Task: estimate the DFT-PBE result for inverse trirutile Cr₂TeO₆.
Answer: unit cell volume (Z = 2) 192.8 Å³

Task: estimate the r2SCAN+rVV10 result for Y₃Te₄ in R3̄m, rhombohedral.
Answer: volume of the conventional unit cell (hexagonal axes) 688.0 Å³, number of formula units Z 3 and volume per atom 32.76 Å³

Q: What does r2SCAN+D3(BJ)-ATM give for ordered In₀.₅Ga₀.₅As₀.₅P₀.₅ in R3m, rhombohedral?
A: The volume of the conventional unit cell (hexagonal axes) is 582.3 Å³, the number of atoms in the cell is 24 and the volume per atom is 24.26 Å³.

Q: What does DFT-PBEsol give for LaPdPt₃Al₃ in P2/m, monoclinic?
A: The volume of the unit cell (16 atoms) is 277.7 Å³.

Q: What does DFT-PBEsol give for IrAgNi2Al4 in I4mm?
A: The unit cell volume (16 atoms) is 212.2 Å³.

Q: What does BEEF-vdW give for AgCo₅Al₆ in Cmmm, orthorhombic?
A: The volume of the unit cell (24 atoms) is 300.5 Å³ and the volume per atom is 12.52 Å³.

Q: What does PET-OMat-S (machine-learned potential) give for Ti4FeAl5 in P4/mmm?
A: The unit-cell volume (10 atoms) is 153.7 Å³.

Q: What does DFT-r2SCAN give for Ca2LaTaO6 in R-3?
A: The volume of the unit cell (hexagonal axes, 30 atoms) is 433.6 Å³.

Q: What does DFT-PBEsol give for Sn₃Ge₃S₄Te₂ in Cm, monoclinic?
A: The cell volume is 577.3 Å³ and the number of formula units Z is 2.

Task: estimate the r2SCAN+rVV10 result for CrHfF₆ in I4/mmm, tetragonal.
Answer: unit cell volume (16 atoms) 273.1 Å³

Q: What does DFT-PBEsol give for Li₇Sn in P1̄, triclinic?
A: The volume of the unit cell (Z = 1) is 147.1 Å³.

Q: What does MACE-MPA-0 (machine-learned potential) give for AuGa₂ in Ibam, orthorhombic?
A: The unit cell volume (12 atoms) is 225.2 Å³.

Task: estimate the DFT-r2SCAN result for CdAs₂ in Pna2₁, orthorhombic.
Answer: cell volume (12 atoms) 329.6 Å³

Task: estimate the PET-MAD-S 1.6 (machine-learned potential) result for WPt in P4/mmm.
Answer: conventional cell volume 30.54 Å³ and number of atoms in the cell 2

Q: What does MACE-MPA-0 (machine-learned potential) give for MgNiO₂ in Fd3̄m, cubic?
A: The unit-cell volume (64 atoms) is 619.0 Å³ and the volume per atom is 9.672 Å³.

Q: What does r2SCAN+SOC give for ordered CdGe₀.₅Si₀.₅AsP in C2, monoclinic?
A: The volume of the conventional unit cell (16 atoms) is 370.5 Å³.

Q: What does DFT-HSE06 give for ordered Cs₁.₅Rb₀.₅KAs in P3m1, trigonal?
A: The volume of the conventional unit cell (8 atoms) is 352.9 Å³ and the volume per atom is 44.12 Å³.

Task: estimate the DFT-HSE06 result for TaAuGa₂ in P4/mmm, tetragonal.
Answer: cell volume 64.85 Å³, number of formula units Z 1 and volume per atom 16.21 Å³

Q: What does PET-MAD-S 1.6 (machine-learned potential) give for CuGa₂AsSe₂ in I4̄m2, tetragonal?
A: The unit cell volume (12 atoms) is 267.0 Å³.

Task: estimate the HSEsol result for alpha-Ta2C in P-3m1.
Answer: cell volume V 40.55 Å³ and number of formula units Z 1

Task: estimate the MACE-MPA-0 (machine-learned potential) result for BeMg₃O₄ in Cm, monoclinic.
Answer: volume of the conventional unit cell 174.6 Å³ and number of formula units Z 2

Q: What does DFT-r2SCAN give for ZrOsSn in P6̄2m, hexagonal?
A: The cell volume is 174.0 Å³ and the number of atoms in the cell is 9.

Task: estimate the r2SCAN+rVV10 result for Pt3Te2 in R32.
Answer: cell volume V (hexagonal axes, 15 atoms) 313.9 Å³

Q: What does DFT-r2SCAN give for Ba4Cu3Ge20 in Pm-3n?
A: The cell volume is 1220 Å³ and the number of formula units Z is 2.